## MgNb3Ru4 [I4/mmm, No. 139], 99Ru Mössbauer spectrum
r2SCAN results
Ru IS vs. Ru metal: -0.06 mm/s
Mössbauer quadrupole coupling of ruthenium: 0.05 mm/s
Vzz(Ru): 0.63 ×10²¹ V/m²
EFG asymmetry (Ru): 0.42

## LaRuIn [Pnma, No. 62], 99Ru Mössbauer spectrum
r2SCAN results
Ru IS vs. Ru metal: -0.27 mm/s
Mössbauer quadrupole coupling of ruthenium: -0.68 mm/s
Vzz(Ru): -8.74 ×10²¹ V/m²
EFG asymmetry (Ru): 0.01

## ScRuIn [Cmcm, No. 63], 99Ru Mössbauer spectrum
r2SCAN results
Ru IS vs. Ru metal: -0.50 mm/s
Mössbauer quadrupole coupling of ruthenium: 0.19 mm/s
Vzz(Ru): 2.39 ×10²¹ V/m²
EFG asymmetry (Ru): 0.22

## Nb2RuIr5 [Pbam, No. 55], 99Ru Mössbauer spectrum
r2SCAN results
Ru IS vs. Ru metal: -0.11 mm/s
Mössbauer quadrupole coupling of ruthenium: -0.15 mm/s
Vzz(Ru): -1.89 ×10²¹ V/m²
EFG asymmetry (Ru): 0.05

## La3RuPt2Sn3 [P-62m, No. 189], 99Ru Mössbauer spectrum
r2SCAN results
Ru IS vs. Ru metal: -0.47 mm/s
Mössbauer quadrupole coupling of ruthenium: -0.07 mm/s
Vzz(Ru): -0.93 ×10²¹ V/m²
EFG asymmetry (Ru): 0.00

## Cs2TlRuI6 [R-3, No. 148], 99Ru Mössbauer spectrum
r²SCAN+rVV10 results
Ru IS vs. Ru metal: -0.75 mm/s
Mössbauer quadrupole coupling of ruthenium: 1.32 mm/s
Vzz(Ru): 17.0 ×10²¹ V/m²
EFG asymmetry (Ru): 0.16

## Ru2ZrGa [Fm-3m], 99Ru Mössbauer spectrum
r2SCAN results
Ru IS vs. Ru metal: -0.44 mm/s
Mössbauer quadrupole coupling of ruthenium: 0.00 mm/s

## V4Mo3Ru [Pmmm], 99Ru Mössbauer spectrum
r2SCAN results
Ru IS vs. Ru metal: 0.12 mm/s
Mössbauer quadrupole coupling of ruthenium: 0.47 mm/s
Vzz(Ru): 6.00 ×10²¹ V/m²
EFG asymmetry (Ru): 0.28

## RuCuZn4 [Cmmm, No. 65], 99Ru Mössbauer spectrum
r2SCAN results
Ru IS vs. Ru metal: -0.33 mm/s
Mössbauer quadrupole coupling of ruthenium: 0.57 mm/s
Vzz(Ru): 7.42 ×10²¹ V/m²
EFG asymmetry (Ru): 0.36

## ScHfNiRu [F-43m, No. 216], 99Ru Mössbauer spectrum
r2SCAN results
Ru IS vs. Ru metal: 0.19 mm/s
Mössbauer quadrupole coupling of ruthenium: 0.00 mm/s

## V8MoRu2 [C2/m, No. 12], 99Ru Mössbauer spectrum
r2SCAN results
Ru IS vs. Ru metal: 0.20 mm/s
Mössbauer quadrupole coupling of ruthenium: -0.18 mm/s
Vzz(Ru): -2.37 ×10²¹ V/m²
EFG asymmetry (Ru): 0.01

## Mn3Ru3ZnP4 [P-6m2, No. 187], 99Ru Mössbauer spectrum
r2SCAN results
Ru IS vs. Ru metal: -0.48 mm/s
Mössbauer quadrupole coupling of ruthenium: -0.57 mm/s
Vzz(Ru): -7.38 ×10²¹ V/m²
EFG asymmetry (Ru): 0.96

## Na2RuTeO6 [R3, No. 146], 99Ru Mössbauer spectrum
r2SCAN results
Ru IS vs. Ru metal: -0.25 mm/s
Mössbauer quadrupole coupling of ruthenium: -1.41 mm/s
Vzz(Ru): -18.2 ×10²¹ V/m²
EFG asymmetry (Ru): 0.00

## Pd2RuSe2 [Ibam, No. 72], 99Ru Mössbauer spectrum
r2SCAN results
Ru IS vs. Ru metal: -0.50 mm/s
Mössbauer quadrupole coupling of ruthenium: -0.25 mm/s
Vzz(Ru): -3.27 ×10²¹ V/m²
EFG asymmetry (Ru): 0.14

## La2Ni3Ru [R-3m, No. 166], 99Ru Mössbauer spectrum
r2SCAN results
Ru IS vs. Ru metal: -0.01 mm/s
Mössbauer quadrupole coupling of ruthenium: -0.79 mm/s
Vzz(Ru): -10.1 ×10²¹ V/m²
EFG asymmetry (Ru): 0.00

## Ti5Ni4Ru [P4/mmm, No. 123], 99Ru Mössbauer spectrum
r2SCAN results
Ru IS vs. Ru metal: 0.10 mm/s
Mössbauer quadrupole coupling of ruthenium: 0.22 mm/s
Vzz(Ru): 2.78 ×10²¹ V/m²
EFG asymmetry (Ru): 0.00